{"formula": "In₂S₃", "sg": "No. 109", "case": "p-type carriers", "xc": "r²SCAN + SOC", "maximum power factor per unit relaxation time (PF/τ) at 300 K [×10¹⁰ W/(m K² s)]": 12, "maximum power factor per unit relaxation time (PF/τ) at 600 K [×10¹⁰ W/(m K² s)]": 21, "maximum power factor per unit relaxation time (PF/τ) at 900 K [×10¹⁰ W/(m K² s)]": 24}
{"formula": "ordered CaSe₀.₅S₀.₅", "sg": "No. 166", "case": "p-type carriers", "xc": "r²SCAN + SOC", "maximum power factor per unit relaxation time (PF/τ) at 300 K [×10¹⁰ W/(m K² s)]": 5.2, "maximum power factor per unit relaxation time (PF/τ) at 600 K [×10¹⁰ W/(m K² s)]": 16, "maximum power factor per unit relaxation time (PF/τ) at 900 K [×10¹⁰ W/(m K² s)]": 32}
{"formula": "Ga3PTe3", "sg": "Cm", "case": "holes", "xc": "HSE06 + SOC", "maximum power factor per unit relaxation time (PF/τ) at 300 K [×10¹⁰ W/(m K² s)]": 7.1, "maximum power factor per unit relaxation time (PF/τ) at 600 K [×10¹⁰ W/(m K² s)]": 19, "maximum power factor per unit relaxation time (PF/τ) at 900 K [×10¹⁰ W/(m K² s)]": 28}
{"formula": "RbKS", "sg": "No. 62", "case": "p-type carriers", "xc": "r²SCAN + SOC", "maximum power factor per unit relaxation time (PF/τ) at 600 K [×10¹⁰ W/(m K² s)]": 9.0}
{"formula": "BiPtSbO₆", "sg": "No. 163", "case": "p-type carriers", "xc": "r²SCAN + SOC", "maximum power factor per unit relaxation time (PF/τ) at 300 K [×10¹⁰ W/(m K² s)]": 15, "maximum power factor per unit relaxation time (PF/τ) at 600 K [×10¹⁰ W/(m K² s)]": 21, "maximum power factor per unit relaxation time (PF/τ) at 900 K [×10¹⁰ W/(m K² s)]": 24}
{"formula": "BaAgSb", "sg": "P63/mmc", "case": "holes", "xc": "r²SCAN + SOC", "remark": "The undoped crystal's own electrons and holes change the coefficient by 10 μV/K or more up to 10¹⁸ per cm³ at 300 K, up to 10¹⁹ at 600 K and up to 10¹⁹ at 900 K, and the second set's often at heavier doping and lower temperature too. Those values hang on the gap, and on giving electrons and holes the same relaxation time. r2SCAN usually makes a gap too narrow. HSE06 gives these bands a gap of 0.33 eV", "maximum power factor per unit relaxation time (PF/τ) at 300 K [×10¹⁰ W/(m K² s)]": 2.4, "maximum power factor per unit relaxation time (PF/τ) at 600 K [×10¹⁰ W/(m K² s)]": 8.3, "maximum power factor per unit relaxation time (PF/τ) at 900 K [×10¹⁰ W/(m K² s)]": 16}
{"formula": "delafossite CuInO₂", "case": "p-type carriers", "xc": "HSE06 + SOC", "maximum power factor per unit relaxation time (PF/τ) at 300 K [×10¹⁰ W/(m K² s)]": 36, "maximum power factor per unit relaxation time (PF/τ) at 600 K [×10¹⁰ W/(m K² s)]": 66, "maximum power factor per unit relaxation time (PF/τ) at 900 K [×10¹⁰ W/(m K² s)]": 85}
{"formula": "Sb₂TeS₂", "sg": "No. 166", "case": "electron transport", "xc": "r²SCAN + SOC", "remark": "The undoped crystal's own electrons and holes change the coefficient by 10 μV/K or more up to 10¹⁹ per cm³ at 900 K, and the second set's often at heavier doping and lower temperature too. Those values hang on the gap, and on giving electrons and holes the same relaxation time. r2SCAN usually makes a gap too narrow. HSE06 gives these bands a gap of 1.08 eV", "highest power factor normalised by the relaxation time at 600 K with a Seebeck coefficient of magnitude no less than 100 microvolts per K [×10¹⁰ W/(m K² s)]": 36}